Computed values

Crystal, Space group, Functional, Result
NaAg2RhF6, R-3, r2SCAN, electron mass (in the ab plane) 0.55 m_e; electron mass (along c) 0.59 m_e
TlAgTeF6, P3, r2SCAN, electron mass (in the ab plane) 1.2 m_e; electron mass (along c) 1.1 m_e
KNaZnTe2, C2/c, r²SCAN+rVV10, electron mass (at 11° from c) 0.26 m_e; electron mass (at 11° from the normal to the bc plane) 0.28 m_e; electron mass (along b) 0.29 m_e
MgSiS3, P2_1/m, r²SCAN+rVV10, electron mass (along b) 0.17 m_e; electron mass (at 5° from [10−1]) 4.9 m_e; electron mass (at 25° from [101]) 12 m_e